Calculated properties

Within DFT-r2SCAN, Nb6MnIn (#200) is found to have a small-sphere absorption in water over the 400–700 nm range of 13 μm²/μm³ and a small-sphere absorption in water over the 700–1350 nm range of 3.1 μm²/μm³.

SrNiGe3 (I4mm) was studied in DFT-r2SCAN, where its absolute value of the nuclear quadrupole coupling constant of nickel equals 8.23 MHz and its highest pure quadrupole resonance frequency of nickel equals 4.11 MHz.

Within CCSD(T) embedded in RPA+, diffusion of interstitial Cl in beryllium oxide (wurtzite, q = +1) (remark: this method missed its lab check) is found to have a diffusion barrier in the (0 0 1) plane of 2.05 eV.

platinum digermanide (#58) was studied in DFT-r2SCAN, where its ΔEf equals -0.32 eV/atom.

Within DFT-r2SCAN, Y3O3S (#148) is found to have an E_above_hull of 28 meV per atom, a crystal binding energy relative to isolated atoms of 6.81 eV/atom and a volumetric mass density of 4.75 g/cm³.

Within DFT-HSE06, MoC3OS2Cl7 (#7) is found to have a computed direct gap Eg^dir of 2.46 eV.

Within r²SCAN + SOC, ZnPtTeO6 (P-31c) is found to have a valence-band spin splitting of 0.00 meV, a k-linear spin-splitting coefficient of the valence band of 0.00 eV Å, a conduction-electron spin splitting of 0.00 meV and a conduction-band spin-splitting coefficient α of 0.00 eV Å.

Pu3Br3F5 (#189) was studied in r²SCAN+U, where its magnetic moment at the Pu site equals 4.72 Bohr magnetons.